Computed values

MoCr5 (Cmmm)
functional: r²SCAN
volume of the unit cell (12 atoms): 144.5 Å³

Au<sub>2</sub>LuO<sub>6</sub>Sc (P2/m, No. 10)
functional: GGA-PBEsol
volume of the unit cell: 133.0 Å³
number of formula units Z: 1
volume per atom: 13.30 Å³

CaINSr (R-3m, No. 166)
functional: PET-OMat-S+D3(BJ) (machine-learned potential)
volume of the unit cell (hexagonal axes): 580.8 Å³
number of formula units Z: 6

cubic perovskite CaF<sub>3</sub>Tl
functional: HSE
volume of the unit cell: 90.10 Å³
number of formula units Z: 1

Hf<sub>15</sub>O<sub>32</sub>V (P1, No. 1)
functional: r²SCAN
volume of the unit cell: 532.3 Å³
number of atoms in the cell: 48
volume per atom: 11.09 Å³

Kr (Fm-3m)
functional: r2SCAN+D3(BJ)
volume of the unit cell (4 atoms): 185.3 Å³

AlGaNi<sub>2</sub> (Fm-3m, No. 225)
functional: TPSS
volume of the unit cell: 190.0 Å³
number of formula units Z: 4

RbMgAlH6 (P3m1)
functional: r2SCANh
volume of the unit cell: 157.9 Å³
number of formula units Z: 1

Dion–Jacobson Nb<sub>3</sub>O<sub>10</sub>RbSr<sub>2</sub>
functional: r²SCAN
volume of the unit cell: 235.7 Å³
number of atoms in the cell: 16

Gd<sub>3</sub>InMg<sub>2</sub> (Cmmm, No. 65)
functional: GGA-PBEsol
volume of the unit cell (Z = 2): 319.7 Å³

SrTa2N4 (P21)
functional: HSE
volume of the unit cell (Z = 4): 491.4 Å³
volume per atom: 17.55 Å³

YScTe (P4/nmm)
functional: r2SCAN+rVV10
volume of the unit cell (6 atoms): 149.6 Å³
volume per atom: 24.93 Å³

BiBrCdO<sub>2</sub> (I4mm, No. 107)
functional: r2SCAN+rVV10
volume of the unit cell: 187.4 Å³
number of formula units Z: 2

Cu<sub>16</sub>Ga<sub>15</sub>S<sub>16</sub>SbTe<sub>16</sub> (P1, No. 1)
functional: r2SCANh
volume of the unit cell (64 atoms): 1459 Å³

O<sub>8</sub>Pb<sub>3</sub>V<sub>2</sub> (C2/c, No. 15)
functional: r2SCAN+rVV10
volume of the unit cell: 776.4 Å³
number of formula units Z: 4

GaSb
functional: RPBE
volume of the unit cell: 248.5 Å³
number of formula units Z: 4

2H-SSeW (P6<sub>3</sub>mc, No. 186)
functional: PBE+D3(BJ)
volume of the unit cell: 111.3 Å³
number of atoms in the cell: 6
volume per atom: 18.56 Å³

GeSi3 (Fmm2)
functional: PET-OMat-S (machine-learned potential)
volume of the unit cell: 357.1 Å³
number of formula units Z: 4

Mn<sub>2</sub>O<sub>3</sub>Rb (C222<sub>1</sub>, No. 20)
functional: r2SCAN+U
volume of the unit cell (Z = 4): 384.2 Å³

monoclinic O<sub>4</sub>WZn
functional: revTPSS
volume of the unit cell (12 atoms): 132.8 Å³

Cu<sub>2</sub>Sb<sub>2</sub>Sr (P4/nmm, No. 129)
functional: r²SCAN
volume of the unit cell (Z = 2): 224.2 Å³

Au<sub>6</sub>Ba<sub>2</sub>MgTl<sub>5</sub> (Pm, No. 6)
functional: r²SCAN
volume of the unit cell (Z = 1): 362.6 Å³

rhombohedral BaBiO<sub>3</sub>
functional: r²SCAN
volume of the unit cell (hexagonal axes): 498.3 Å³
number of atoms in the cell: 30

O<sub>6</sub>Sr<sub>2</sub>TiZr (Pm, No. 6)
functional: r2SCAN+D3(BJ)-ATM
volume of the unit cell: 173.4 Å³
number of atoms in the cell: 10
volume per atom: 17.34 Å³

BaFS (C2/m, No. 12)
functional: DFT-LDA
volume of the unit cell: 255.2 Å³
number of formula units Z: 4

Cl<sub>2</sub>InNO<sub>2</sub> (C2/c, No. 15)
functional: rev-vdW-DF2
volume of the unit cell (24 atoms): 497.8 Å³

Fe3Cu3Se4 (Cm)
functional: PET-OMat-S (machine-learned potential)
volume of the unit cell (20 atoms): 357.7 Å³

MgO<sub>5</sub>Zr<sub>2</sub> (Cmcm, No. 63)
functional: SevenNet-0+D3(BJ) (machine-learned potential)
volume of the unit cell: 437.9 Å³
number of atoms in the cell: 32

HgSe<sub>4</sub>SiZn (I-4, No. 82)
functional: GGA-PBEsol
volume of the unit cell: 339.6 Å³
number of formula units Z: 2

CdSn2ZnO4 (P4mm)
functional: rev-vdW-DF2
volume of the unit cell: 136.7 Å³
number of atoms in the cell: 8

KLiMgTe2 (P3m1)
functional: SCAN0
volume of the unit cell (Z = 1): 155.3 Å³

Mo2Re2S5Te2Se (Pm)
functional: HSE06+D3(BJ)
volume of the unit cell: 218.8 Å³
number of formula units Z: 1
volume per atom: 18.23 Å³